Computed values

Q: What does SevenNet-0 (machine-learned potential) give for ordered Mg0.25Zn0.75O [Pm, monoclinic]?
A: The cell volume V is 197.9 Å³ and the number of atoms in the cell is 16.

Task: estimate the PET-OMat-S (machine-learned potential) result for Cd2Ge2PBi3 [C2, monoclinic].
Answer: cell volume V (16 atoms) 520.0 Å³ and volume per atom 32.50 Å³

Task: estimate the BEEF-vdW result for intermetallic Pd3Cu2In2 [C2/m, monoclinic].
Answer: cell volume V 229.8 Å³, number of atoms in the cell 14 and volume per atom 16.41 Å³

Task: estimate the PBE+U result for Cu2Bi2Cr2O9 (copper bismuth chromium oxide) [P2_1/c, monoclinic].
Answer: cell volume V (30 atoms) 444.6 Å³ and volume per atom 14.82 Å³

Q: What does r2SCAN give for Na2Ta2Se3S [P3m1, trigonal]?
A: The cell volume V (8 atoms) is 156.1 Å³.

Task: estimate the PBEsol result for KMgP (potassium magnesium phosphide) [P4/nmm, tetragonal].
Answer: cell volume V (Z = 2) 147.1 Å³ and volume per atom 24.51 Å³

Q: What does PET-OMat-S+D3(BJ) (machine-learned potential) give for delta-GaSe?
A: The cell volume V is 392.6 Å³ and the number of formula units Z is 8.

Task: estimate the r2SCAN result for Mn5O6 (manganese oxide) [C2, monoclinic].
Answer: cell volume V 260.0 Å³ and number of atoms in the cell 22

Task: estimate the PBEsol result for KH2PO3Se [Cm, monoclinic].
Answer: cell volume V 235.9 Å³ and number of formula units Z 2

Q: What does BLYP give for intermetallic YRh [P2_1/m, monoclinic]?
A: The cell volume V is 89.40 Å³ and the number of atoms in the cell is 4.

Q: What does PBE give for LaScBiAlO6 [R3, rhombohedral]?
A: The cell volume V (hexagonal axes) is 401.7 Å³, the number of formula units Z is 3 and the volume per atom is 13.39 Å³.

Q: What does PBEsol give for intermetallic Pt2Pd2Ni5 [C2/m, monoclinic]?
A: The cell volume V is 224.4 Å³ and the number of formula units Z is 2.

Task: estimate the r2SCAN result for Nb3Ni4P4S4 [R3m, rhombohedral].
Answer: cell volume V (hexagonal axes) 727.2 Å³, number of formula units Z 3 and volume per atom 16.16 Å³

Task: estimate the r²SCAN-L result for Hf8Rh2AgAu [I4/mmm].
Answer: cell volume V 471.0 Å³, number of atoms in the cell 24 and volume per atom 19.62 Å³

Task: estimate the PBEsol+SOC result for MoSi2-type Au2Al.
Answer: cell volume V (6 atoms) 96.19 Å³ and volume per atom 16.03 Å³

Q: What does HSE03 give for PdPtSi2 [P4mm]?
A: The cell volume V is 56.99 Å³ and the number of atoms in the cell is 4.

Task: estimate the HSE06 result for PbSnO3 (lead tin oxide) [Cmcm, orthorhombic].
Answer: cell volume V (Z = 4) 284.0 Å³

Q: What does r²SCAN+rVV10 give for HfTaFe4 [P-3m1]?
A: The cell volume V is 166.2 Å³ and the number of atoms in the cell is 12.

Q: What does optB88-vdW give for intermetallic Pd3In [Pm-3m, cubic]?
A: The cell volume V is 66.56 Å³, the number of formula units Z is 1 and the volume per atom is 16.64 Å³.

Task: estimate the PBEsol result for GeSiO4 [Ima2].
Answer: cell volume V 493.3 Å³, number of atoms in the cell 24 and volume per atom 20.55 Å³

Q: What does PET-OMAD-S (machine-learned potential) give for ordered In0.25Ga0.75P [Pmm2, orthorhombic]?
A: The cell volume V (8 atoms) is 170.8 Å³.

Task: estimate the r2SCAN result for LaGeSi [P-6m2, hexagonal].
Answer: cell volume V (Z = 1) 69.06 Å³ and volume per atom 23.02 Å³

Task: estimate the PBEsol result for intermetallic LiTaAl2 [P4/mmm, tetragonal].
Answer: cell volume V 60.76 Å³, number of atoms in the cell 4 and volume per atom 15.19 Å³

Task: estimate the TPSSh result for La2Ga2TeSe3 [Pm, monoclinic].
Answer: cell volume V (8 atoms) 205.7 Å³ and volume per atom 25.71 Å³